At the r2SCAN level, ZrMnNi₄ in F4̄3m, No. 216 shows a wavelength of the dip in reflectivity of 440 nm and a dip reflectivity R_dip of 47 %.
According to r2SCAN, Cr₃Pd₇(010) surface in C2/m, No. 12 (7.7 Å film) (remark: not the ground state) has a magnetic moment per atom of 1.1 μ_B/atom.
According to r2SCAN+rVV10, Ba₆Sb₃P in P2₁/c, No. 14 has a shortest Ba–P distance of 3.14 Å and a shortest Ba–Sb distance of 3.36 Å.
According to r2SCAN+rVV10, CsCe₂Te₆ in Amm2, No. 38 has a mean Bader basin volume V_Bader of Cs of 39.5 Å^3, a mean Bader basin volume V_Bader of Ce of 21.0 Å^3 and a mean Bader basin volume V_Bader of Te of 40.8 Å^3.
At the r2SCAN level, GeS₂ in I4̄2d, No. 122 (-3% uniaxial strain along [001]) shows a theoretical E_gap of 3.0 eV. In the lab, unstrained GeS2 (amorphous) shows an optical gap of 3.2 eV (298 K, approximate).
According to r2SCAN, Mn₄RhS₈ in C2/m, No. 12 (remark: without LO-TO splitting) has a top zone-centre optical mode of 362 cm⁻¹.
According to r2SCAN, LaPdSb in F4̄3m, No. 216 has an orientationally averaged effective hole mass (harmonic average) of 0.174 m_e, an isotropic shear modulus μ (Hill approximation) of 34.85 GPa, an E_VRH of 91.65 GPa, a stiffness matrix element C11 of 144.6 GPa and a stiffness matrix element C12 of 51.68 GPa.
According to r2SCAN with hybrid band edges, Hf₂La₂O₇/4H-SiC (remark: a learned potential made the glass) has a band offset VBM(semiconductor) − VBM(insulator) of 2.03 eV.
According to r2SCAN+rVV10, K₂TeI₆ in P2₁/c, No. 14 has a 3p orbital population per K atom (occupied states) of 6.0, a centroid of the occupied K 3p PDOS (E_VBM = 0) of -12.85 eV, a 5s orbital population per Te atom (occupied states) of 2.0, a centroid of the occupied Te 5s PDOS (E_VBM = 0) of -11.29 eV, a 5p orbital population per Te atom (occupied states) of 3.2 and a 5p orbital population per I atom (occupied states) of 5.4.
According to r2SCAN, Gd₆IrO₁₂ in R3̄, No. 148 has an effective mass of conduction electrons within the a–b plane of 34 m_e and an electron effective mass me* along the c direction of 18 m_e.
At the r2SCAN+rVV10 level, C₁₂H₈MnN₈ in P2₁, No. 4 shows a monolayer thickness t (top to bottom atomic plane) of 11.29 Å, an interlayer spacing in the crystal of 10.94 Å and a shortest interlayer contact distance d_min of 2.29 Å.
At the PBEsol level, NpRh₃ in R3̄m, No. 166 shows a bulk modulus B of 229 GPa.